DFT results

When V12Sn3As (Pmmm) is calculated with r2SCAN meta-GGA, the volume is 14.7 Å^3/atom. When NbAu (P4/mmm) (+2% biaxial strain in the (001) plane, other dimensions held) is calculated with r2SCAN meta-GGA, the calculated E_g is 0.00 eV. We ran r2SCAN meta-GGA on CaCuAgGe2 (I-4m2) and found that its Ca 3d PDOS at E_F (states/eV/Ca atom) is 0.22, its Cu 3d PDOS at E_F (states/eV/Cu atom) is 0.13, its Ag 4d PDOS at E_F (states/eV/Ag atom) is 0.083, its Ge 4s PDOS at E_F (states/eV/Ge atom) is 0.037 and its Ge 4p PDOS at E_F (states/eV/Ge atom) is 0.40. When CsAu(SeO4)2 (C2/m) is calculated with r2SCAN+SOC, the spin splitting of the valence band is 0.00 meV, the valence-band linear Rashba/Dresselhaus spin-splitting coefficient is 0.00 eV Å, the CB spin splitting is 0.00 meV and the conduction-band spin-splitting coefficient α is 0.00 eV Å. We ran r2SCAN with HSE06 band edges on O vacancy in monoclinic LaTaO4 (P21/c) (site 4e at 0.16 -0.01 0.14) (remark: further charges may be stable) and found that its zero-phonon line (ZPL) for hole capture at q = +1 is 3.97 eV, its mean phonon energy E_ph for capture of a hole by the +1 charge state is 49 meV and its luminescence band maximum for radiative capture of a hole by the defect with charge +1 is 2.63 eV. When C6H18I4N2Pb (P2_1/c) is calculated with r2SCAN+rVV10, the electric field gradient (EFG) V_zz at nitrogen nuclei is 1.20 ×10²¹ V/m², the N quadrupolar asymmetry parameter η_Q is 0.23, the N NQCC (absolute value) is 0.595 MHz, the highest ν_NQR(N) is 0.481 MHz, the electric field gradient (EFG) V_zz at lead nuclei is -12.5 ×10²¹ V/m² and the Pb quadrupolar asymmetry parameter η_Q is 0.36. When the (10-10) surface of Sc2WOs3 (P-3m1) is calculated with r2SCAN meta-GGA, the work function is 3.35 eV. When ordered AlSb0.5As0.5 (I-42d) (temp. 300 K) is calculated with r2SCAN+rVV10, the cubic anharmonic force as a percentage of the harmonic force at classical thermal displacements is 17, the percentage contribution of four-phonon processes to the scattering of heat-carrying phonons is 15 and the percentage of κ_lat carried by phonon coherences is 1. We ran GGA-PBEsol on InAl3As3Sb (P3m1) (remark: without LO-TO splitting) and found that its top zone-centre optical mode is 368 cm⁻¹. We ran r2SCAN+D3(BJ) on Ga2Se2S3 (C2/m) and found that its conduction-band effective mass is 0.26 m_0. When CsNa2AuO2 (Pnnm) is calculated with r2SCAN shifted to the HSE06 gap, the refractive index in the long-wavelength limit is 1.91, the electronic contribution to the dielectric constant is 3.64, the real part of the complex refractive index at 589 nm is 1.97, the optical birefringence (λ → ∞) is 0.103, the birefringence at a wavelength of 589 nm is 0.122 and the Abbe number is 18. We ran r2SCAN meta-GGA on In3Au2Sb5 (C2/m) (in the In3Ga2Sb5 lattice) and found that its average DOS within approximately ±0.2 eV of the Fermi level is 0.495 states/eV per atom. We ran r2SCAN meta-GGA on MoFeSi (F-43m) (temp. 300 K) and found that its frequency at 50% cumulative lattice thermal conductivity for 100 nm grains is 149 cm⁻¹ and its frequency at 90% cumulative lattice thermal conductivity for 100 nm grains is 281 cm⁻¹. We ran r2SCAN meta-GGA on Sr2MoO5 (C2/m) and found that its Mo–O nearest-neighbor distance is 1.76 Å and its Sr–O nearest-neighbor distance is 2.31 Å. When holes in ordered Sn0.25Ge0.5Si0.25 (I-42d) is calculated with r2SCAN+SOC (remark: The undoped crystal's own electrons and holes change the coefficient by 10 μV/K or more up to 10¹⁸ per cm³ at 600 K and up to 10¹⁹ at 900 K, and the second set's often at heavier doping and lower temperature too. Those values, of which some even have their sign reversed, hang on the gap, and on giving electrons and holes the same relaxation time. r2SCAN usually makes a gap too narrow. HSE06 gives these bands a gap of 0.92 eV), the (S²σ/τ)_max at T = 300 K subject to abs(S) ≥ 100 μV/K is 5.9 ×10¹⁰ W/(m K² s), the (S²σ/τ)_max at T = 600 K subject to abs(S) ≥ 100 μV/K is 25 ×10¹⁰ W/(m K² s) and the (S²σ/τ)_max at T = 900 K subject to abs(S) ≥ 100 μV/K is 55 ×10¹⁰ W/(m K² s). When RbNa2Au3Sb2 (R-3m) is calculated with SevenNet-l3i5+D3(BJ) (machine-learned potential), the isotropic shear modulus μ (Hill approximation) is 10.83 GPa, the Young's modulus (Voigt–Reuss–Hill average) is 29.00 GPa, the elastic tensor component C11 is 49.29 GPa, the elastic tensor component C12 is 32.61 GPa, the elastic tensor component C13 is 22.66 GPa and the elastic tensor component C33 is 30.76 GPa. When TaMn5Al4 (P4/mmm) is calculated with r2SCAN meta-GGA, the mean Bader atomic volume of tantalum is 17.6 Å³, the mean Bader atomic volume of manganese is 15.3 Å³ and the mean Bader atomic volume of aluminum is 12.6 Å³. When Ca2La3 (R-3m) is calculated with r2SCAN meta-GGA, the mean imaginary part of the interband dielectric function from 800 to 2500 nm is 42. When a Bi antisite on the Ti site (Bi_Ti) in monoclinic bismuth titanate (2a position (0.83, 0.25, 0.49), optimal growth conditions for forming this defect) is calculated with r2SCAN with HSE06 band edges, the formation energy E_f of the defect with charge +1 for a Fermi level at the top of the valence band is -0.40 eV, the formation energy E_f of the defect with charge 0 for a Fermi level at the top of the valence band is 1.49 eV and the formation energy E_f of the defect with charge -1 for a Fermi level at the top of the valence band is 3.12 eV. We ran r2SCAN meta-GGA on a neutral missing Na atom (V_Na) in Na5Tb4Si4O16F (I-4) (2a site (0, 0, 0), Na-rich conditions) and found that its E_f (unrelaxed) is 5.21 eV and its ΔM_tot (excluding 4f moments) is 1 μ_B. We ran r2SCAN meta-GGA on Ca4LaAg5 (P4/mmm) and found that its bandwidth of hyperbolic dispersion is 0.00 eV and its mean imaginary part of the interband dielectric function from 800 to 2500 nm is 22. We ran r2SCAN meta-GGA on SrLaIr (P2_1/m) and found that its unit-cell parameter a is 5.565 Å, its b is 4.666 Å and its lattice constant c is 7.660 Å. We ran r2SCAN meta-GGA on CsRaSiO3(OH) (P2_1) and found that its electric field gradient (EFG) V_zz at hydrogen nuclei is 3.13 ×10²¹ V/m², its H quadrupolar asymmetry parameter η_Q is 0.06, its H NQCC (absolute value) is 0.216 MHz, its highest ν_NQR(H) is 0.165 MHz, its electric field gradient (EFG) V_zz at silicon nuclei is 4.26 ×10²¹ V/m² and its Si quadrupolar asymmetry parameter η_Q is 0.25. When Sc3Fe8Al (R3m) is calculated with r2SCAN meta-GGA, the Sc 3d PDOS at E_F (states/eV/Sc atom) is 0.38, the Fe 3d PDOS at E_F (states/eV/Fe atom) is 0.51 and the Al 3p PDOS at E_F (states/eV/Al atom) is 0.29. When AlGeSi6 (R3) is calculated with optB88-vdW (remark: doubtful: it includes the strain energy of another functional's geometry), the E_form is 0.18 eV per atom. We ran r2SCAN with HSE06 band edges on interstitial N (N_i) in Hf3O3N2 (Cm) (at the defect's most favorable μ limit) and found that its formation energy E_f of the defect with charge +3 for a Fermi level at the top of the valence band is -0.25 eV, its formation energy E_f of the defect with charge +2 for a Fermi level at the top of the valence band is 1.19 eV, its formation energy E_f of the defect with charge 0 for a Fermi level at the top of the valence band is 3.39 eV and its formation energy E_f of the defect with charge -1 for a Fermi level at the top of the valence band is 5.21 eV. We ran SevenNet-l3i5 (machine-learned potential) on Cr8Co (I4/mmm) (remark: without LO-TO splitting) and found that its top zone-centre optical mode is 283 cm⁻¹. When Mo3C2 (R-3c) is calculated with r2SCAN meta-GGA, the E_form is -0.07 eV per atom. As measured, Mo3C2 (phase not stated) has a formation enthalpy of -64 kJ/mol. When C2/m In2Si2O7(010) on I4/mmm Sr4P2O(001) is calculated with r2SCAN+rVV10, the ideal work of separation (W_sep) is 2.18 J m⁻², the shortest interatomic distance across the interface is 2.38 Å and the interfacial dipole is 0.667 eV. We ran DFT-LDA on In3Al3As4P2 (Cm) and found that its conduction-band effective mass is 0.08 m_0. We ran r2SCAN+rVV10 on Rb2NaCdCl5 (Cmc21) and found that its E above hull is 52 meV/atom, its crystal binding energy relative to isolated atoms is 3.14 eV per atom and its density is 3.18 g/cm3. We ran r2SCAN+rVV10 with HSE06 band edges on a vertical Mo0.75W0.25Te2/In2Se3-oct heterostructure of monolayers (remark: unreliable, as it has next to no gap; this method failed a lab check: barrier for holes) and found that its valence band lineup (bottom layer measured from the top layer) is -1.62 eV.